First-principles data

ErCu2Ge2 (I4/mmm) by r2SCAN → E_above_hull 0.0 meV per atom, D(E_F) 0.20 per eV per atom, unrenormalized Sommerfeld coefficient γ_0 2.35 mJ/(mol K²), crystal density 8.91 g/cm³
ScMo2O7F (P2/c) by r2SCAN → C_V,m at 50 K 28 J/(mol K), C_V,m at 100 K 85 J/(mol K), C_V,m at 200 K 162 J/(mol K), C_V,m at 298 K 202 J/(mol K), C_V,m at 600 K 250 J/(mol K), C_V,m at 1000 K 264 J/(mol K)
FeSn2 with Pb on 2 of 16 Sn sites by r2SCAN → relative formation volume ΔV_f/V_elements -12.29 %, formation enthalpy 0.1012 eV/atom, ΔE vs. competing phases 0.1012 eV/atom
Zn2In3 (P63/mmc) by r2SCAN → E_above_hull 15 meV per atom, cohesive energy per atom 2.02 eV per atom, D(E_F) 0.32 per eV per atom, unrenormalized Sommerfeld coefficient γ_0 3.80 mJ/(mol K²), crystal density 7.03 g/cm³